Simulation summary

Formula	Space group	Theory	Electron band mass [m_0]
SrSc₂O₄ (strontium scandate)	C2/c	r2SCAN	3.50